DFT results

Mg₄Bi₂O₉ (space group P3̄c1), Biᵢ, in equilibrium with the phases into which the crystal would decompose / r2SCAN with HSE06 band edges (remark: further charges may be stable) / formation energy with Fermi level in mid gap 1.94 eV